Computed values

We ran r²SCAN on PbPtO3 [Fd-3m, No. 227] and found that its average volume per atom is 13.8 Å³/atom.
We ran PET-OMAD-S (machine-learned potential) on WMo2Ru [Fm-3m, No. 225] and found that its lowest zone-center optical phonon frequency (negative if imaginary) is 66.53 cm⁻¹.
We ran rev-vdW-DF2 on ordered Ga0.5Al0.5S [P3m1, No. 156] and found that its calculated bandgap is 1.39 eV.
We ran GGA-PBEsol on NbTaMo2 [Fm-3m] (on the lattice of NbWMo2) and found that its ρ(300 K) is 3.8 micro-ohm cm.
When Si2H2BrCl [Pm] is calculated with optB86b-vdW, the net magnetic moment μ is 0.00 μB per atom.
We ran r²SCAN+rVV10 on UON [R-3m] and found that its average volume per atom is 12.6 Å³/atom.
When C15 Au2Bi is calculated with PET-OMAD-S (machine-learned potential) (remark: without LO-TO splitting), the highest Γ-point phonon frequency is 188 cm⁻¹.
When TaWMoRu [F-43m, No. 216] is calculated with MACE-MPA-0 (machine-learned potential), the longitudinal sound velocity vl (polycrystalline) is 5.348 km s⁻¹, the aggregate shear-wave velocity VS is 2.538 km s⁻¹ and the Debye temperature derived from elastic moduli is 338.1 K.
When Rb3YV2O8 [P-3m1] is calculated with HSE, the calculated Eg^dir is 5.10 eV.
When Rb3TlF4 [Pm-3m, No. 221] is calculated with r²SCAN, the formation energy per atom is -2.61 eV atom⁻¹.
We ran r²SCAN on CsGaOCl2 [Pbcm] and found that its average volume per atom is 26.6 Å³/atom.
We ran a learned potential, quasi-harmonic to first order, on a structure that the potential relaxed and DFT didn't on Ta5Ga3 [I4/mcm, No. 140] and found that its coefficient of linear thermal expansion parallel to c at room temperature (machine learning force field) is 10.4 ×10⁻⁶ K⁻¹.
We ran r²SCAN on KTaTe2 [R-3m, No. 166] and found that its formation energy per atom is -0.52 eV atom⁻¹.
When NaZnP [P4/nmm, No. 129] is calculated with r²SCAN+rVV10, the calculated bandgap is 1.22 eV.
We ran r²SCAN+rVV10 on Cs4Pd3Se2Br6 [C2/m, No. 12] and found that its formation energy per atom is -1.20 eV atom⁻¹.
When YTeSe [Immm] is calculated with r²SCAN+rVV10, for its lowest face, the E_surf is 0.47 J m⁻² and the work function is 5.04 eV.